First-principles data

trigonal RbCaYBr6 in P-31c
functional: r²SCAN+rVV10 shifted to the HSE06 gap
n(0): 1.72
ion-clamped dielectric constant: 2.95
n at 589 nm: 1.75
long-wavelength birefringence: 0.008
birefringence (λ = 589 nm): 0.008
Abbe number: 33

monoclinic Cu2CdGeSeS3 in Cm, self-localized hole
functional: DFT (r2SCAN)
remark: no self-trapped carrier was found
self-trapping energy: 0.00 eV

monoclinic RbCdClBr2 in P2_1/m, -0.75% biaxial strain in the (001) plane
functional: DFT (PBEsol)
wavenumber of the lowest-lying optical phonon at the Brillouin zone centre (negative if imaginary): 38.00 cm^-1
average electronic part of the relative permittivity: 3.372
long-wavelength index of refraction (isotropic average): 1.836

La2Pd9Ga in Cmmm
functional: DFT (r2SCAN)
average Bader charge of La: 1.69 e
average Bader charge of Pd: -0.43 e
average Bader charge of Ga: 0.45 e

tetragonal VZn3(001) surface in P4/mmm, outermost layer VZn, subsurface 2 Zn
functional: DFT (r2SCAN)
work function Φ: 3.85 eV

tetragonal GeCO4 in I-4
functional: DFT (r2SCAN)
average volume per atom: 11.0 Å³/atom

SrRh2SiGe in P4/nmm
functional: DFT (r2SCAN)
density: 7.242 g/cm3
mean nearest-neighbor separation: 2.614 Å
lattice parameter along the a axis: 4.245 Å
unit-cell edge length c: 10.03 Å
minimum nearest-neighbour distance for Rh: 2.432 Å

rhombohedral BiAlO3 in R3c, O vacancy
functional: r²SCAN with HSE06 band edges
ZPL position for hole capture by a center of charge 0: 2.83 eV
reorganization energy for hole capture by the q = 0 defect: 0.92 eV
mean phonon energy of the q → q + 1 hole-capture transition with q = 0: 46 meV
lower-bound estimate of the Huang–Rhys parameter S for hole trapping in charge state 0: 19.7
ΔEb (classical, nonradiative hole capture, q = 0): 0.99 eV
photoluminescence peak energy for radiative recombination of a valence-band hole with the defect in charge state 0: 1.91 eV